DFT results

r2SCAN meta-GGA predicts that CsH2N in P2_1/m has a unit cell volume of 142.7 Å³ and a number of formula units Z of 2.
r2SCAN meta-GGA gives Mg2PSb3 in Cmc2_1 a conventional cell volume of 748.9 Å³ and a number of formula units Z of 4.
MACE-MPA-0 (machine-learned potential) predicts that AlSbO4 in I-4 has a unit cell volume (12 atoms) of 233.8 Å³ and a volume per atom of 19.48 Å³.
r2SCAN meta-GGA gives Ni20Pt4Ge22BAs in P1 a volume of the unit cell of 657.6 Å³ and a number of atoms in the cell of 48.
r2SCAN+rVV10 predicts that HoTe3 in Cmcm has a unit cell volume of 476.8 Å³, a number of formula units Z of 4 and a volume per atom of 29.80 Å³.
r2SCAN meta-GGA gives BaPdO3 in P6_3/mmc a volume of the conventional unit cell of 148.1 Å³, a number of atoms in the cell of 10 and a volume per atom of 14.81 Å³.
HSE06 hybrid DFT predicts that K4PtAu2 in R-3m has a unit cell volume (hexagonal axes, 21 atoms) of 770.5 Å³ and a volume per atom of 36.69 Å³.
DFT (PBE) gives Lu3Fe2Si3 in Cmcm a volume of the unit cell (32 atoms) of 551.0 Å³.
r2SCAN meta-GGA gives SrGaSi in Pmmm a unit cell volume of 143.3 Å³ and a number of formula units Z of 2.
r2SCAN meta-GGA predicts that CaNi6B4 in P-3m1 has a volume of the unit cell of 128.8 Å³, a number of formula units Z of 1 and a volume per atom of 11.71 Å³.
r2SCAN+U+rVV10 gives BaCu2MnBr8 in C2/m a unit cell volume of 715.7 Å³, a number of formula units Z of 2 and a volume per atom of 29.82 Å³.
HSE06 hybrid DFT predicts that Cu2GaAlTe4 in I-42m has a unit cell volume of 441.4 Å³ and a number of formula units Z of 2.
DFT (PBEsol) gives ZnCd3S2Te2 in Cm a conventional cell volume of 438.5 Å³, a number of formula units Z of 2 and a volume per atom of 27.41 Å³.
GFN1-xTB (tight binding) gives rock-salt VC in Fm-3m a volume of the conventional unit cell of 70.21 Å³, a number of formula units Z of 4 and a volume per atom of 8.777 Å³.
DFT (PBEsol) gives MoRh2Co in I4/mmm a volume of the conventional unit cell (8 atoms) of 105.2 Å³ and a volume per atom of 13.15 Å³.
r2SCAN meta-GGA predicts that InGaAs2 in Fdd2 has a cell volume V of 815.6 Å³ and a number of formula units Z of 8.